| Formula | Symmetry | System | Functional | Result |
|---|---|---|---|---|
| HfTi3Ge2C6 | P3m1 | on the lattice of HfTi3Si2C6 | GLLB-SC | calculated band gap 1.75 eV |
| HfTiCl6 | P-31c | - | DFT-HSE06 | calculated direct gap E_g^dir 2.04 eV; calculated band gap with SOC 1.98 eV |
| Sr2MgSn8 | P4/mmm | - | DFT-r2SCAN | interband ε_2 at 0.5 eV 135; interband ε_2 at 0.75 eV 87; interband ε_2 at 1 eV 58; interband ε_2 at 1.25 eV 40; interband ε_2 at 1.5 eV 26; interband ε_2 at 2 eV 15 |
| ZrO2 | P42/nmc | +2% uniaxial strain along [100] | DFT-r2SCAN | lowest optical-branch frequency at the BZ center (negative for an imaginary mode) 18.59 cm^-1 |